First-principles data

Calculations on tetragonal As4 O3 Sr10 in I4/mmm with r²SCAN+rVV10 yield an E_hull of 131 meV per atom, a crystal binding energy relative to isolated atoms of 4.14 eV/atom, an electronic density of states at the Fermi level N(E_F) of 0.36 per eV per atom, a band-structure Sommerfeld coefficient γ_band of 14.6 mJ/(mol K²) and a mass per unit volume of 4.65 g cm⁻³. With DFT-r2SCAN, we obtain for tetragonal Cd1 Rh2 Ti1 in P4/mmm an E_hull of 0.0 meV per atom, a crystal binding energy relative to isolated atoms of 4.83 eV/atom, an electronic density of states at the Fermi level N(E_F) of 0.17 per eV per atom, a band-structure Sommerfeld coefficient γ_band of 1.64 mJ/(mol K²) and a mass per unit volume of 9.83 g cm⁻³. With DFT-r2SCAN, we obtain for Y2Au3Al4Si in P-4m2 an E_hull of 56 meV per atom, a crystal binding energy relative to isolated atoms of 4.45 eV/atom, an electronic density of states at the Fermi level N(E_F) of 0.34 per eV per atom, a band-structure Sommerfeld coefficient γ_band of 7.9 mJ/(mol K²), a mass per unit volume of 7.86 g cm⁻³ and an E_form (SOC) of -0.727 eV/atom. With DFT-r2SCAN, we obtain for W2RuB2 in P4/mnc an E_hull of 5 meV per atom, a crystal binding energy relative to isolated atoms of 7.24 eV/atom, an electronic density of states at the Fermi level N(E_F) of 0.27 per eV per atom, a band-structure Sommerfeld coefficient γ_band of 3.20 mJ/(mol K²), a mass per unit volume of 14.74 g cm⁻³ and an E_form (SOC) of -0.298 eV/atom. Calculations on tetragonal Ir2 Sc1 Y1 in P4/mmm with DFT-r2SCAN yield an E_hull of 28 meV per atom, a crystal binding energy relative to isolated atoms of 6.56 eV/atom, an electronic density of states at the Fermi level N(E_F) of 0.29 per eV per atom, a band-structure Sommerfeld coefficient γ_band of 2.76 mJ/(mol K²), a mass per unit volume of 11.82 g cm⁻³ and an E_form (SOC) of -0.942 eV/atom. With DFT-r2SCAN, we obtain for orthorhombic Au4 Zn4 Zr3 in Immm an E_hull of 29 meV per atom, a crystal binding energy relative to isolated atoms of 3.79 eV/atom, an electronic density of states at the Fermi level N(E_F) of 0.47 per eV per atom, a band-structure Sommerfeld coefficient γ_band of 12.1 mJ/(mol K²), a mass per unit volume of 11.44 g cm⁻³ and an E_form (SOC) of -0.486 eV/atom. Calculations on monoclinic As4 Mg2 Sr3 in C2/m with r²SCAN+rVV10 yield an E_hull of 41 meV per atom, a crystal binding energy relative to isolated atoms of 3.59 eV/atom, an electronic density of states at the Fermi level N(E_F) of 0.08 per eV per atom, a band-structure Sommerfeld coefficient γ_band of 1.71 mJ/(mol K²) and a mass per unit volume of 4.30 g cm⁻³. Calculations on tetragonal Ga1 Ir1 Y2 in P4/mmm with DFT-r2SCAN yield an E_hull of 108 meV per atom, a crystal binding energy relative to isolated atoms of 5.30 eV/atom, an electronic density of states at the Fermi level N(E_F) of 0.43 per eV per atom, a band-structure Sommerfeld coefficient γ_band of 4.08 mJ/(mol K²), a mass per unit volume of 8.63 g cm⁻³ and an E_form (SOC) of -0.737 eV/atom. With DFT-r2SCAN, we obtain for Ba3SrNi in Pm-3m an E_hull of 83 meV per atom, a crystal binding energy relative to isolated atoms of 2.46 eV/atom, an electronic density of states at the Fermi level N(E_F) of 0.78 per eV per atom, a band-structure Sommerfeld coefficient γ_band of 9.15 mJ/(mol K²) and a mass per unit volume of 3.72 g cm⁻³. Calculations on tetragonal Al1 Ga1 Ir1 Ni1 in P4mm with DFT-r2SCAN yield an E_hull of 101 meV per atom, a crystal binding energy relative to isolated atoms of 5.17 eV/atom, an electronic density of states at the Fermi level N(E_F) of 0.35 per eV per atom, a band-structure Sommerfeld coefficient γ_band of 3.36 mJ/(mol K²), a mass per unit volume of 11.31 g cm⁻³ and an E_form (SOC) of -0.603 eV/atom. With DFT-r2SCAN, we obtain for β-LiPb in Pm-3m an E_hull of 0.0 meV per atom, a crystal binding energy relative to isolated atoms of 2.52 eV/atom, an electronic density of states at the Fermi level N(E_F) of 0.32 per eV per atom, a band-structure Sommerfeld coefficient γ_band of 1.52 mJ/(mol K²), a mass per unit volume of 8.01 g cm⁻³ and an E_form (SOC) of -0.337 eV/atom. Experiment gives it a formation enthalpy of -61.2 kJ/mol (β-brass type, 298 K). Calculations on LaYRh4Sn2 in P-6m2 with DFT-r2SCAN yield an E_hull of 40 meV per atom, a crystal binding energy relative to isolated atoms of 5.31 eV/atom, an electronic density of states at the Fermi level N(E_F) of 0.52 per eV per atom, a band-structure Sommerfeld coefficient γ_band of 9.76 mJ/(mol K²), a mass per unit volume of 9.02 g cm⁻³ and an E_form (SOC) of -0.771 eV/atom. Calculations on monoclinic Co1 Mn1 P2 in P21/m with DFT-r2SCAN yield an E_hull of 52 meV per atom, a crystal binding energy relative to isolated atoms of 4.21 eV/atom, an electronic density of states at the Fermi level N(E_F) of 0.44 per eV per atom, a band-structure Sommerfeld coefficient γ_band of 4.12 mJ/(mol K²) and a mass per unit volume of 6.27 g cm⁻³. Calculations on hexagonal Ni1 Sb1 Sc1 in P63/mmc with DFT-r2SCAN yield an E_hull of 209 meV per atom, a crystal binding energy relative to isolated atoms of 4.52 eV/atom, an electronic density of states at the Fermi level N(E_F) of 0.54 per eV per atom, a band-structure Sommerfeld coefficient γ_band of 3.81 mJ/(mol K²), a mass per unit volume of 6.74 g cm⁻³ and an E_form (SOC) of -0.776 eV/atom. With r²SCAN+rVV10, we obtain for monoclinic K2 Mg1 Se6 U2 in C2/m an E_hull of 21 meV per atom, a crystal binding energy relative to isolated atoms of 4.44 eV/atom, an electronic density of states at the Fermi level N(E_F) of 0.24 per eV per atom, a band-structure Sommerfeld coefficient γ_band of 6.2 mJ/(mol K²), a mass per unit volume of 5.22 g cm⁻³ and an E_form (SOC) of -1.544 eV/atom. Calculations on Hf2Fe3Al in P63/mmc with DFT-r2SCAN yield an E_hull of 0.0 meV per atom, a crystal binding energy relative to isolated atoms of 5.39 eV/atom, an electronic density of states at the Fermi level N(E_F) of 0.49 per eV per atom, a band-structure Sommerfeld coefficient γ_band of 6.90 mJ/(mol K²), a mass per unit volume of 10.31 g cm⁻³ and an E_form (SOC) of -0.340 eV/atom. Calculations on orthorhombic As1 Ho1 S1 in Pnma with DFT-r2SCAN yield an E_hull of 0.0 meV per atom, an electronic density of states at the Fermi level N(E_F) of 0.007 per eV per atom, a band-structure Sommerfeld coefficient γ_band of 0.051 mJ/(mol K²) and a mass per unit volume of 7.38 g cm⁻³. With r²SCAN+rVV10, we obtain for monoclinic As1 Se6 Ti2 in C2/m an E_hull of 52 meV per atom, a crystal binding energy relative to isolated atoms of 4.09 eV/atom, an electronic density of states at the Fermi level N(E_F) of 0.28 per eV per atom, a band-structure Sommerfeld coefficient γ_band of 6.03 mJ/(mol K²) and a mass per unit volume of 5.15 g cm⁻³. Calculations on hexagonal B1 Fe1 V1 in P-62m with DFT-r2SCAN yield an E_hull of 111 meV per atom, a crystal binding energy relative to isolated atoms of 5.68 eV/atom, an electronic density of states at the Fermi level N(E_F) of 0.59 per eV per atom, a band-structure Sommerfeld coefficient γ_band of 4.14 mJ/(mol K²) and a mass per unit volume of 6.86 g cm⁻³. Calculations on Sr2CuAuP2 in P-6m2 with DFT-r2SCAN yield an E_hull of 21 meV per atom, a crystal binding energy relative to isolated atoms of 3.93 eV/atom, an electronic density of states at the Fermi level N(E_F) of 0.10 per eV per atom, a band-structure Sommerfeld coefficient γ_band of 1.44 mJ/(mol K²), a mass per unit volume of 6.25 g cm⁻³ and an E_form (SOC) of -0.992 eV/atom. With DFT-r2SCAN, we obtain for monoclinic Al3 Ba2 in C2/c an E_hull of 63 meV per atom, a crystal binding energy relative to isolated atoms of 3.21 eV/atom, an electronic density of states at the Fermi level N(E_F) of 0.46 per eV per atom, a band-structure Sommerfeld coefficient γ_band of 5.45 mJ/(mol K²) and a mass per unit volume of 3.77 g cm⁻³. With DFT-r2SCAN, we obtain for LaAg3 in Cmcm an E_hull of 7 meV per atom, a crystal binding energy relative to isolated atoms of 3.40 eV/atom, an electronic density of states at the Fermi level N(E_F) of 0.49 per eV per atom, a band-structure Sommerfeld coefficient γ_band of 4.60 mJ/(mol K²) and a mass per unit volume of 8.50 g cm⁻³. With DFT-r2SCAN, we obtain for hexagonal Au2 In3 Mg3 Rh1 in P-62m an E_hull of 10 meV per atom, a crystal binding energy relative to isolated atoms of 3.21 eV/atom, an electronic density of states at the Fermi level N(E_F) of 0.29 per eV per atom, a band-structure Sommerfeld coefficient γ_band of 6.21 mJ/(mol K²), a mass per unit volume of 8.73 g cm⁻³ and an E_form (SOC) of -0.482 eV/atom. Calculations on orthorhombic Al1 Ca1 Sr1 Zn1 in Amm2 with DFT-r2SCAN yield an E_hull of 57 meV per atom, a crystal binding energy relative to isolated atoms of 2.45 eV/atom, an electronic density of states at the Fermi level N(E_F) of 0.57 per eV per atom, a band-structure Sommerfeld coefficient γ_band of 5.40 mJ/(mol K²) and a mass per unit volume of 3.04 g cm⁻³. Calculations on trigonal Au2 Sc3 Zn1 in P-3m1 with DFT-r2SCAN yield an E_hull of 6 meV per atom, a crystal binding energy relative to isolated atoms of 4.11 eV/atom, an electronic density of states at the Fermi level N(E_F) of 0.61 per eV per atom, a band-structure Sommerfeld coefficient γ_band of 8.70 mJ/(mol K²), a mass per unit volume of 8.60 g cm⁻³ and an E_form (SOC) of -0.742 eV/atom. With DFT-r2SCAN, we obtain for hexagonal Ga6 La1 Rh4 in P-6m2 an E_hull of 84 meV per atom, a crystal binding energy relative to isolated atoms of 4.57 eV/atom, an electronic density of states at the Fermi level N(E_F) of 0.39 per eV per atom, a band-structure Sommerfeld coefficient γ_band of 10.2 mJ/(mol K²) and a mass per unit volume of 8.83 g cm⁻³. Calculations on monoclinic Co5 Rh1 in C2/m with DFT-r2SCAN yield an E_hull of 10 meV per atom, a crystal binding energy relative to isolated atoms of 4.85 eV/atom, an electronic density of states at the Fermi level N(E_F) of 0.86 per eV per atom, a band-structure Sommerfeld coefficient γ_band of 12.12 mJ/(mol K²) and a mass per unit volume of 9.47 g cm⁻³. Calculations on VFe2Ru in F-43m with DFT-r2SCAN yield an E_hull of 36 meV per atom, a crystal binding energy relative to isolated atoms of 5.22 eV/atom, an electronic density of states at the Fermi level N(E_F) of 0.36 per eV per atom, a band-structure Sommerfeld coefficient γ_band of 3.40 mJ/(mol K²) and a mass per unit volume of 8.65 g cm⁻³. With r²SCAN+rVV10, we obtain for hexagonal Bi2 Cr1 Y6 in P-62m an E_hull of 0.0 meV per atom, a crystal binding energy relative to isolated atoms of 4.41 eV/atom, an electronic density of states at the Fermi level N(E_F) of 0.51 per eV per atom, a band-structure Sommerfeld coefficient γ_band of 10.80 mJ/(mol K²), a mass per unit volume of 6.39 g cm⁻³ and an E_form (SOC) of -0.518 eV/atom. With DFT-r2SCAN, we obtain for tetragonal Bi3 C2 Sc6 in I4/mmm an E_hull of 45 meV per atom, a crystal binding energy relative to isolated atoms of 4.97 eV/atom, an electronic density of states at the Fermi level N(E_F) of 0.37 per eV per atom, a band-structure Sommerfeld coefficient γ_band of 9.5 mJ/(mol K²), a mass per unit volume of 6.37 g cm⁻³ and an E_form (SOC) of -0.747 eV/atom. Calculations on Mn2Ni2GeSi in Pmc21 with DFT-r2SCAN yield an E_hull of 10 meV per atom, a crystal binding energy relative to isolated atoms of 4.47 eV/atom, an electronic density of states at the Fermi level N(E_F) of 0.33 per eV per atom, a band-structure Sommerfeld coefficient γ_band of 4.68 mJ/(mol K²) and a mass per unit volume of 7.23 g cm⁻³. Calculations on hexagonal As1 C2 Hf4 Se1 in P-6m2 with DFT-r2SCAN yield an E_hull of 10 meV per atom, a crystal binding energy relative to isolated atoms of 6.96 eV/atom, an electronic density of states at the Fermi level N(E_F) of 0.30 per eV per atom, a band-structure Sommerfeld coefficient γ_band of 5.68 mJ/(mol K²), a mass per unit volume of 11.7 g cm⁻³ and an E_form (SOC) of -1.204 eV/atom.